Computed values

Zr2CdC (P63/mmc, No. 194) by r2SCAN → atomic volume 18.4 Å³/atom
Zn2Pb (Fm-3m, No. 225) by WC → DOS within ~0.2 eV of EF 0.266 states/eV per atom, mean Fermi velocity ⟨vF⟩ 10.77 10⁵ m/s, second-order elastic constant C11 35.68 GPa, second-order elastic constant C12 54.28 GPa, second-order elastic constant C44 -66.79 GPa
NiAlCrO4 (Imma, No. 74) by r2SCAN+U → compression modulus 221 GPa
Ca3B2N4 (Cmce, No. 64) by r2SCAN, of the electrons alone, at long wavelengths → optical refractive index 1.990, Δn 0.036
Sc2TiN3 (P-3m1) by anisotropic Eliashberg theory in PBEsol → anisotropic Eliashberg Tc 0.2 K
B2 OsSi, (2 1 1) slab by r2SCAN → surface energy σ 2.21 J/m²
Sr2CeO4 (Pbam) by r2SCAN+U → magnetization M 0.00 μB/atom
LaOs2B2 (Fddd, No. 70), (1 1 1) slab by RPBE → N adsorption energy (RPBE) -0.90 eV
NaBaOs4P4 (Cmmm, No. 65) by r2SCAN → formation energy -0.59 eV per atom
SiB4P3 (P-43m, No. 215) by r2SCAN → volumetric mass density 2.86 g cm⁻³, energy relative to the most stable decomposition products 158 meV/atom, cohesion energy 5.19 eV per atom, Fermi-level density of states 0.27 per eV per atom
Ba2ZrPbO6 (Fm-3m, No. 225), biaxial ε∥ = -1.5%, (111) plane by r2SCAN → E(ε) − E(0) 6.300 meV/atom, average in-plane stress (σxx + σyy)/2 (tensile > 0) -4.198 GPa
CuFeCl6 (P2/c, No. 13) by r2SCAN+rVV10 → formation energy -0.87 eV per atom
HfTiZr2O8 (P-42m, No. 111), uniaxial [001] strain of -1.5% by PBE (remark: doubtful) → electron effective mass m* 2.04 m_0
zinc-blende ZnS by GW (G0W0@PBE) → calculated VBM–CBM gap 3.39 eV; vs experiment: band gap 3.67 eV (cubic, 298 K)
LaMg2Ge2 (P4/mmm, No. 123), (0 0 1) slab by r2SCAN → surface energy σ 1.06 J/m²
BeCO3 (P213, No. 198) by r2SCAN → volumetric mass density 1.47 g cm⁻³, energy relative to the most stable decomposition products 146 meV/atom, cohesion energy 5.90 eV per atom
hcp Mg by PBE → compression modulus 36 GPa; vs experiment: bulk modulus 35.3 GPa (hexagonal, single crystal, 300 K, derived from measured stiffnesses, Voigt and Reuss averages equal, single-crystal elastic constants)
CsLaS2 (R-3m, No. 166) by r2SCAN → volumetric mass density 4.24 g cm⁻³, energy relative to the most stable decomposition products -143 meV/atom, cohesion energy 4.81 eV per atom
CsRbO (R-3m, No. 166) by r2SCAN → magnetization M 0.00 μB/atom
TaRuSb (F-43m, No. 216) by PBEsol → VRH Poisson's ratio 0.328, speed of sound (longitudinal, polycrystalline) 5.027 km/s, transverse acoustic velocity vT in polycrystalline form 2.543 km/s, ΘD (elastic) 317.3 K
LiRaPt (P63/mmc, No. 194) by r2SCAN → volumetric mass density 8.86 g cm⁻³, cohesion energy 3.45 eV per atom, Fermi-level density of states 0.459 per eV per atom
YBi2O3Cl3 (P21/m, No. 11) by r2SCAN+D4 → total (electronic + ionic) dielectric constant 23.1
NaLaGeSe4 (I222, No. 23) by r2SCAN+rVV10 → volumetric mass density 4.92 g cm⁻³, energy relative to the most stable decomposition products 86 meV/atom, cohesion energy 4.12 eV per atom
LiBH4 (R3m, No. 160) by PBE → volumetric mass density 0.69 g cm⁻³, energy relative to the most stable decomposition products 22 meV/atom, cohesion energy 3.14 eV per atom; vs experiment: LiBH4 (orthorhombic, Pnma): density 0.66 g/cm³
U6Se5S7 (Amm2, No. 38) by r2SCAN → volumetric mass density 8.62 g cm⁻³, energy relative to the most stable decomposition products 24 meV/atom, cohesion energy 5.39 eV per atom, Fermi-level density of states 0.25 per eV per atom
SrTaF7 (P21/m, No. 11) by r2SCAN → fraction of the phonon thermal conductivity carried by interband tunneling at 300 K (r2SCAN BTE) 30 %, κL,max/κL,min (r2SCAN, 300 K) 1.2, κ_lat along the lowest-conductivity axis (T = 300 K, r²SCAN) 1.06 W/(m·K), mode-averaged phonon linewidth normalized by frequency at 300 K with the r2SCAN meta-GGA 5.2 %, lattice contribution to the thermal conductivity at 300 K, maximized over direction (Boltzmann equation, r2SCAN functional) 1.22 W/(m·K), thermal-conductivity-weighted median phonon mean free path at 300 K from r2SCAN BTE calculations 3.4 nm
RbTl2(IO3)2I (Cm) by r2SCAN → formation energy -0.76 eV per atom
K4SeS (P4/mmm, No. 123) by PBEsol → modulus of rigidity (Hill average) 9.44 GPa, isotropic Young's modulus in the Voigt–Reuss–Hill (VRH) scheme 24.37 GPa, maximum zone-centre vibrational frequency of the computational cell 169.5 cm-1, energy of mixing ΔE_mix (reference states: K2S and K2Se, both in space group Fm-3m) 3.068 meV/atom, VRH Poisson's ratio 0.290, speed of sound (longitudinal, polycrystalline) 3.855 km/s
Cs2Cr2Cl5F (C2, No. 5) by r2SCAN+U+rVV10 → max. atomic moment 3.47 μ_B, saturation magnetization 0.00 T, energy change from FM to the most stable non-FM ordering -14 meV per magnetic atom
ZrSi (Fm-3m, No. 225) by PBEsol, Reuss's bound at 300 K → PBEsol Reuss bulk modulus KR at 300 K 118 GPa
cinnabar-type HgSe by HSE06 → calculated direct band gap 1.62 eV; vs experiment: HgSe (F-43m): band gap 0.0 eV (zero-gap material)
In(SH)S (R3m, No. 160) by r2SCAN → volumetric mass density 3.53 g cm⁻³, energy relative to the most stable decomposition products 48 meV/atom, cohesion energy 3.16 eV per atom